DFT results

orthorhombic CdGeN₂ (No. 33), Cd vacancy, equilibrated with the crystal's decomposition phases
functional: r²SCAN with HSE06 band edges
formation energy with Fermi level at valence band top (charge +4): 2.24 eV
formation energy with Fermi level at valence band top (charge +2): 3.28 eV
formation energy with Fermi level at valence band top (charge -1): 5.48 eV
formation energy with Fermi level at valence band top (charge -2): 6.85 eV

AgCuAl2Te4 (I-42m), interstitial Te, in the growth that favours it most
functional: r²SCAN+rVV10 with HSE06 band edges
formation energy with Fermi level at valence band top (charge +2): 1.99 eV
formation energy with Fermi level at valence band top (charge +1): 1.78 eV
formation energy with Fermi level at valence band top (charge 0): 2.23 eV
formation energy with Fermi level at valence band top (charge -1): 3.84 eV
formation energy with Fermi level at valence band top (charge -2): 5.31 eV

rhombohedral SmRbO₂ (No. 166), substitutional Eu on the Sm site, in the growth limit that most favours this defect
functional: r²SCAN with HSE06 band edges
formation energy with Fermi level at valence band top (charge +2): -1.73 eV
formation energy with Fermi level at valence band top (charge -1): 3.62 eV

rhombohedral MoIn₆O₁₂ (No. 148), substitutional C on the O site, 18f (0.02, 0.18, 0.88), growth conditions giving the lowest defect formation energy
functional: r²SCAN with HSE06 band edges
formation energy with Fermi level at valence band top (charge +4): -8.66 eV
formation energy with Fermi level at valence band top (charge +3): -5.82 eV
formation energy with Fermi level at valence band top (charge +1): 1.41 eV
formation energy with Fermi level at valence band top (charge 0): 4.29 eV
formation energy with Fermi level at valence band top (charge -1): 7.79 eV
formation energy with Fermi level at valence band top (charge -2): 9.95 eV

monoclinic Ga₂Te₃ (No. 9), Te antisite on the Ga site, Wyckoff 4a (0.03, 0.25, 0.5), at the chemical potential limit that most favors the defect
functional: r²SCAN+rVV10 with HSE06 band edges
formation energy with Fermi level at valence band top (charge +1): 1.14 eV
formation energy with Fermi level at valence band top (charge 0): 1.42 eV
formation energy with Fermi level at valence band top (charge -1): 1.85 eV
formation energy with Fermi level at valence band top (charge -2): 3.07 eV
formation energy with Fermi level at valence band top (charge -3): 4.31 eV

orthorhombic InBiBa₂S₅ (No. 36), substitutional Pb on the Bi site, in the growth limit that most favours this defect
functional: r²SCAN+rVV10 with HSE06 band edges
formation energy with Fermi level at valence band top (charge +1): 0.07 eV
formation energy with Fermi level at valence band top (charge 0): 0.49 eV
formation energy with Fermi level at valence band top (charge -1): 1.18 eV

trigonal InSiSe₃ (No. 162), substitutional N on the Se site, in the growth limit that most favours this defect
functional: r²SCAN+rVV10 with HSE06 band edges
formation energy with Fermi level at valence band top (charge +1): 2.24 eV
formation energy with Fermi level at valence band top (charge -1): 4.31 eV

orthorhombic YF₃ (No. 62), Cu interstitial, in the growth limit that most favours this defect
functional: r²SCAN with HSE06 band edges
remark: further charges may be stable
formation energy with Fermi level at valence band top (charge +3): -7.70 eV
formation energy with Fermi level at valence band top (charge +2): -6.17 eV
formation energy with Fermi level at valence band top (charge +1): -1.85 eV
formation energy with Fermi level at valence band top (charge 0): 5.97 eV
formation energy with Fermi level at valence band top (charge -1): 13.37 eV

C40 CrSi₂ (No. 180), substitutional Al on the Si site, in the growth limit that most favours this defect
functional: r²SCAN with HSE06 band edges
remark: further charges may be stable
formation energy with Fermi level at valence band top (charge -1): 0.38 eV

orthorhombic Dy₂OS₂ (No. 62), native S interstitial, in the growth limit that most favours this defect
functional: r²SCAN with HSE06 band edges
formation energy with Fermi level at valence band top (charge +2): 0.20 eV
formation energy with Fermi level at valence band top (charge +1): 0.82 eV
formation energy with Fermi level at valence band top (charge 0): 0.98 eV
formation energy with Fermi level at valence band top (charge -2): 5.70 eV

monoclinic ZrO₂ (No. 14), substitutional Ni on the Zr site, in the growth limit that most favours this defect
functional: r²SCAN with HSE06 band edges
formation energy with Fermi level at valence band top (charge +1): 2.36 eV
formation energy with Fermi level at valence band top (charge 0): 2.90 eV
formation energy with Fermi level at valence band top (charge -1): 4.43 eV
formation energy with Fermi level at valence band top (charge -2): 6.30 eV
formation energy with Fermi level at valence band top (charge -3): 11.68 eV

orthorhombic SnAg₂BaSe₄ (No. 23), substitutional F on the Se site, in the growth limit that most favours this defect
functional: r²SCAN+rVV10 with HSE06 band edges
formation energy with Fermi level at valence band top (charge +1): 1.95 eV
formation energy with Fermi level at valence band top (charge 0): 1.98 eV
formation energy with Fermi level at valence band top (charge -1): 2.01 eV

Na2Ca3B5O8(SO4)2(OH)2Cl (C2/c), H vacancy, in the growth that favours it most
functional: r²SCAN with HSE06 band edges
formation energy with Fermi level at valence band top (charge +1): -0.17 eV
formation energy with Fermi level at valence band top (charge 0): 1.93 eV
formation energy with Fermi level at valence band top (charge -1): 4.49 eV

monoclinic NbMg₂N₃ (No. 15), Mg vacancy, in the growth limit that most favours this defect
functional: r²SCAN with HSE06 band edges
formation energy with Fermi level at valence band top (charge +4): 3.89 eV
formation energy with Fermi level at valence band top (charge -2): 6.02 eV

MgZnSe2 (I-42d), Mg on Zn's site, in the growth that favours it most
functional: r²SCAN+rVV10 with HSE06 band edges
formation energy with Fermi level at valence band top (charge 0): 0.02 eV

monoclinic SbO₂F (No. 9), substitutional C on the O site, 4a position, fractional coordinates 0.24, 0.38, 0.26, equilibrated with the crystal's decomposition phases
functional: r²SCAN with HSE06 band edges
remark: further charges may be stable
formation energy with Fermi level at valence band top (charge +2): 3.64 eV
formation energy with Fermi level at valence band top (charge +1): 6.17 eV
formation energy with Fermi level at valence band top (charge 0): 8.44 eV
formation energy with Fermi level at valence band top (charge -1): 11.24 eV
formation energy with Fermi level at valence band top (charge -2): 14.11 eV